Electrons in α-BeH2 (Ibam) was studied in HSE06+SOC, where its Seebeck coefficient (1e+18 cm⁻³ doping, 300 K) equals -462 uV/K, its Seebeck coefficient (1e+19 cm⁻³ doping, 300 K) equals -267 uV/K, its Seebeck coefficient (1e+20 cm⁻³ doping, 300 K) equals -102 uV/K and its Seebeck coefficient (1e+21 cm⁻³ doping, 300 K) equals -47 uV/K. Within HSE06+SOC, free holes in BaYS2F (P4/mmm, #123) is found to have a Seebeck coefficient (1e+18 cm⁻³ doping, 300 K) of 460 uV/K, a Seebeck coefficient (1e+19 cm⁻³ doping, 300 K) of 267 uV/K, a Seebeck coefficient (1e+20 cm⁻³ doping, 300 K) of 106 uV/K and a Seebeck coefficient (1e+21 cm⁻³ doping, 300 K) of 45 uV/K. Electrons in Bi3O4Cl (C2/c) was studied in r2SCAN+SOC, where its Seebeck coefficient (1e+18 cm⁻³ doping, 300 K) equals -437 uV/K, its Seebeck coefficient (1e+19 cm⁻³ doping, 300 K) equals -250 uV/K and its Seebeck coefficient (1e+20 cm⁻³ doping, 300 K) equals -106 uV/K. Electrons as charge carriers in ordered CdSe0.25S0.75 (Pmn21, #31) was studied in r2SCAN+SOC, where its Seebeck coefficient (1e+18 cm⁻³ doping, 300 K) equals -250 uV/K, its Seebeck coefficient (1e+19 cm⁻³ doping, 300 K) equals -92 uV/K and its Seebeck coefficient (1e+20 cm⁻³ doping, 300 K) equals -25 uV/K. Within r2SCAN+SOC, holes in Bi2MgO6 (P42/mnm) (remark: The undoped crystal's own electrons and holes change the coefficient by 10 μV/K or more up to 10¹⁹ per cm³ at 300 K, up to 10²⁰ at 600 K and up to 10²⁰ at 900 K, and the second set's often at heavier doping and lower temperature too. Those values, of which some even have their sign reversed, hang on the gap, and on giving electrons and holes the same relaxation time. r2SCAN usually makes a gap too narrow. HSE06 gives these bands a gap of 1.09 eV) is found to have a Seebeck coefficient (1e+19 cm⁻³ doping, 300 K) of 328 uV/K, a Seebeck coefficient (1e+20 cm⁻³ doping, 300 K) of 175 uV/K and a Seebeck coefficient (1e+21 cm⁻³ doping, 300 K) of 48 uV/K. Free holes in Au2HfTe3 (C2/m, #12) was studied in HSE06+SOC, where its Seebeck coefficient (1e+18 cm⁻³ doping, 300 K) equals 493 uV/K, its Seebeck coefficient (1e+19 cm⁻³ doping, 300 K) equals 303 uV/K, its Seebeck coefficient (1e+20 cm⁻³ doping, 300 K) equals 143 uV/K and its Seebeck coefficient (1e+21 cm⁻³ doping, 300 K) equals 41 uV/K. Free holes in Ca2(CN2)F2 (P-3m1, #164) was studied in HSE06+SOC (remark: The holes are so heavy that they may hop rather than move in bands, which the calculation assumes), where its Seebeck coefficient (1e+18 cm⁻³ doping, 300 K) equals 776 uV/K, its Seebeck coefficient (1e+19 cm⁻³ doping, 300 K) equals 577 uV/K, its Seebeck coefficient (1e+20 cm⁻³ doping, 300 K) equals 379 uV/K and its Seebeck coefficient (1e+21 cm⁻³ doping, 300 K) equals 184 uV/K. Within r2SCAN+SOC, electrons as charge carriers in CdCl2-type CdBr2 (R-3m, #166) is found to have a Seebeck coefficient (1e+18 cm⁻³ doping, 300 K) of -336 uV/K, a Seebeck coefficient (1e+19 cm⁻³ doping, 300 K) of -154 uV/K and a Seebeck coefficient (1e+20 cm⁻³ doping, 300 K) of -42 uV/K.